Simulation summary

crystal  symmetry  theory  permittivity at 633 nm (ε1)  permittivity at 633 nm (ε2)
NiPtAl2  #123  DFT-r2SCAN  3.1  17
La2Ag2Zn3  #12  DFT-r2SCAN  -10  15
La4AuC  #15  DFT-r2SCAN  -3.5  15
CaYAgAl  #216  DFT-r2SCAN  -1.4  11
SrYPt2  Pmn21  DFT-r2SCAN  2.6  18
CaCu5-type NdIr5  -  DFT-r2SCAN  -15  22
MgTi4Ni5  P4/mmm  DFT-r2SCAN  5.6  8.9
Ba3Au2Zn2  Immm  DFT-r2SCAN  -9.5  12